Simulation summary

Hf2O (P-3m1) | N12 | volume 14.9 Å³/atom
Ca3Zn2Sb4 (C2/m) | r2SCAN+rVV10 | unscreened plasma energy of free electrons 2.60 eV | least unscreened plasma energy over polarisations 0.85 eV | lowest plasmon 13.52 eV | sunlight absorbed by an opaque piece 55 % | daylight through a 10 nm film 38 % | width of hyperbolic range 0.21 eV
Cs4PuS4 (I-42m) | hybrid DFT (HSE06) | calculated least direct gap 2.38 eV
Au6Ga2Al (P-62m) | DFT (r2SCAN) | permittivity at 633 nm (ε1) -22 | permittivity at 633 nm (ε2) 22
TiTaN (P3m1) | r2SCAN+DMFT at 600 K | magnetic ions' share of the states at the poorer edge of the gap by DMFT, taken as 0 if there is no gap or a wide band sets it 0.00 %
LiHgSCl (R3m) | r2SCAN+rVV10 | energy above hull 110 meV/atom | cohesive energy 2.76 eV/atom | density 4.80 g/cm³ | formation energy with spin-orbit coupling -1.080 eV/atom
Cu2SnS2Te (Imm2) | PET-OMAD-S (machine-learned potential) | volume 21.9 Å³/atom
glassy N12O7Si81 (2.475 g/cc) | r2SCAN+rVV10 (remark: a learned potential made the glass) | Young's modulus 128.756 GPa | mean bond length 2.183 Å | formation energy -0.274 eV/atom | pressure 1.323 GPa
YCu4Al2 (Cmmm) | DFT (r2SCAN) | net magnetic moment 0.00 μB/atom
Ba2AsI (R-3m) | hybrid DFT (HSE06) | volume 42.2 Å³/atom
P-3m1 La2O3(0001) on Fm-3m Ir(110) | r2SCAN+rVV10 (remark: this method missed its lab check) | static permittivity of the film's bulk crystal along the normal 24.9 | electronic permittivity of the film's bulk crystal along the normal 4.42
La3Ga2Al3 (Cmcm) | DFT (r2SCAN) | volume 26.0 Å³/atom